Simulation summary

Sc3Ir2In3 [P-62m] / Ziman's formula (on r²SCAN's electron-phonon coupling, with PBEsol's spin-orbit correction) / phonon-limited temperature coefficient of resistivity α (300 K): 0.358 % per K
Na2CuMnF8 [C2/m] / r²SCAN+U / 46 component of the elastic stiffness tensor in Voigt notation: -1.1 GPa
monoclinic Ca₄In₅Ga₂ [#10] / r2SCAN / Vzz(Ga): -4.59 ×10²¹ V/m² / EFG asymmetry parameter η at the Ga site: 0.91 / magnitude of the Ga quadrupole coupling constant: 19.0 MHz / highest NQR transition frequency for Ga: 10.7 MHz
tetragonal WO₃ [#130] / r²SCAN shifted to the HSE06 gap / n∞: 2.35 / ion-clamped dielectric constant: 5.52 / index of refraction n for 589 nm light: 2.52 / Δn(λ → ∞): 0.214 / birefringence (λ = 589 nm): 0.343 / direct-transition absorption onset at α = 1 × 10⁴ cm⁻¹: 2.73 eV [lab value: WO3 (P21/c): refractive index 2.5 (single crystal, 298 K, mean of principal indices, modified Chaulnes method), electronic permittivity 5 (300 K), size of the birefringence 0.42 (single crystal, 298 K, maximum birefringence, modified Chaulnes method)]
triclinic Ca₄HfN₄ [#2] / HSE06 with spin-orbit coupling where it matters, averaged at 300 K, over all directions / average hole effective mass (HSE06): 2.53 m0
trigonal Nb₂CSSe [#156], 2D sheet, 2 monolayers / r²SCAN+rVV10 / density of electronic states g(E) within roughly 0.2 eV on either side of the Fermi level: 0.229 states/eV per atom
monoclinic Sr₂Mg₃H₁₀ [#12], conduction electrons / r²SCAN + SOC / thermoelectric power (TEP) at 900 K with doping of 1e+18 per cubic centimetre: -645 uV/K / thermoelectric power (TEP) at 900 K with doping of 1e+19 per cubic centimetre: -447 uV/K / thermoelectric power (TEP) at 900 K with doping of 1e+20 per cubic centimetre: -252 uV/K / thermoelectric power (TEP) at 900 K with doping of 1e+21 per cubic centimetre: -89 uV/K
orthorhombic Sc₇Au₂Se₂ [#44] / r2SCAN / V/N: 21.3 Å3/atom
orthorhombic Rb(O₂)₂ [#64] / HSE06 / computed band gap in one spin channel: 7.16 eV
tetragonal V₄AlC₄(001) surface [#87] / r2SCAN / electron work function: 4.15 eV
trigonal Ac₃CoMn₂O₉ [#164] / HSE06 / computed band gap in one spin channel: 3.26 eV
triclinic C₂₀H₁₈N₈NiS₄ [#2] / r²SCAN + SOC / SOC-induced valence-band spin splitting: 0.00 meV / linear-in-k valence-band spin-splitting parameter: 0.00 eV Å / SOC-induced conduction-band spin splitting: 0.00 meV / linear spin-splitting coefficient of the conduction band: 0.00 eV Å
monoclinic Zn₃Mn₃(AsO₄)₄ [#14] / r²SCAN+U / As 4p PDOS per atom integrated over occupied states: 1.2 / arsenic 4p band centre (filled states only, valence band top at zero): -5.86 eV / O 2p PDOS per atom integrated over occupied states: 5.1 / oxygen 2p band centre (filled states only, valence band top at zero): -3.73 eV
Y2Sc3S6 [C2/m] / r2SCAN / real part ε1 of the complex permittivity for 633 nm light: -0.41 / dielectric loss factor ε″ at 633 nm wavelength: 1.9
CH3NH3C4H5O6 [P1] / r²SCAN+rVV10 / Vzz(N): 2.53 ×10²¹ V/m² / EFG asymmetry parameter η at the N site: 0.67 / magnitude of the N quadrupole coupling constant: 1.25 MHz / highest NQR transition frequency for N: 1.15 MHz
orthorhombic IrGe [#62] / PBEsol + SOC / high-energy cut-off of the phonon spectrum: 32 meV